MACE-MPA-0 (machine-learned potential) run on BaSr2MgTe4 (space group P2/m) finished: enthalpy of formation = -1.46 eV atom⁻¹
r2SCAN+D4 run on C8H6O2 (space group P21/c) finished: calculated bandgap = 2.97 eV
r2SCAN run on Na2ScZrS4 (space group P2/m) finished: enthalpy of formation = -1.87 eV atom⁻¹
HSE06 run on Cs2Ca2US6 (space group C2/m) finished: calculated bandgap = 2.52 eV
r2SCAN+U run on CePuO5 (space group C2/c) finished: shortest Pu–O distance = 1.85 Å, shortest Ce–O distance = 2.14 Å
r2SCAN with HSE06 band edges run on paracelsian-type SrGa2Si2O8, Si_Ga, 4e (0.07, 0.69, 0.05) (remark: further charges may be stable) finished: zero-phonon energy for hole capture at a centre of charge 0 = 5.53 eV, lattice relaxation energy for hole capture by the 0 charge state = 2.08 eV, mean energy of the phonons coupled to hole capture by a centre of charge 0 = 62 meV, lower bound on the electron–phonon coupling strength (Huang–Rhys S) for hole capture at defect charge 0 = 33.8, classical nonradiative hole-trapping barrier (defect charge 0 before capture) = 1.43 eV, PL peak position for radiative hole capture by the 0 charge state = 3.45 eV
r2SCAN+rVV10 run on BiSn3S6 (space group P21/m) finished: area-normalized exfoliation energy = 31.7 meV/Å^2, E_exfol/atom = 89 meV per atom, N(EF) of the monolayer = 0.22 per eV per atom, single-layer work function Φ = 4.51 eV, monolayer thickness t (top to bottom atomic plane) = 10.18 Å
r2SCAN+rVV10 run on Na2MgGeBr6 (space group R3) finished: abs(CQ) for Ge = 0.131 MHz, highest Ge NQR frequency = 0.022 MHz
r2SCAN run on Ba2AgPuO6 (space group I4/m) finished: hole eff. mass (ab plane) = 1.9 mₑ, hole eff. mass (c direction) = 7.1 mₑ
GLLB-SC run on barium sulphite (BaSO3) (space group P21/m), using the BaSeO3 cell parameters finished: calculated min. direct gap = 7.431 eV
r2SCAN with HSE06 band edges run on pyrochlore yttrium digermanate, Fe_Y finished: ε(+/2+) − Ev = 0.67 eV, Ec − ε(+/2+) = 4.52 eV, Ec − ε(0/+) = 4.38 eV, ε(-/0) − Ev = 3.28 eV, Ec − ε(-/0) = 1.91 eV
HSE06 + spin-orbit coupling run on BaCaMgBi2 (space group Cmc21) finished: ratio of c-axis electrical conductivity to relaxation time at 300 K without doping = 0.15 ×10¹⁸ per Ω m s, ratio of c-axis electrical conductivity to relaxation time at 600 K without doping = 0.94 ×10¹⁸ per Ω m s, ratio of c-axis electrical conductivity to relaxation time at 900 K without doping = 2.1 ×10¹⁸ per Ω m s